Simulation summary

AlAu (Pnma, orthorhombic), Tl-for-Al substitution, 25% Tl substitution | r2SCAN+SOC | density of states within about 0.4 eV of the Fermi level: 0.250 states/eV per atom
Al₂TiSr₃O₉ (P3̄m1, trigonal), [0001] axis strained uniaxially by +1% | GGA-PBEsol | density of states within about 0.4 eV of the Fermi level: 0.557 states/eV per atom | energy relative to the unstrained cell: 0.782 meV/atom | uniaxial stress, positive in tension: 2.488 GPa
AlWC₂ (P3m1, trigonal), neutral antisite C on the Al sublattice, 36-atom simulation cell | GGA-PBEsol | density of states within about 0.4 eV of the Fermi level: 0.312 states/eV per atom
TiNbWAl9 (Fmm2) | HSE06 hybrid DFT | density of states within about 0.4 eV of the Fermi level: 0.152 states/eV per atom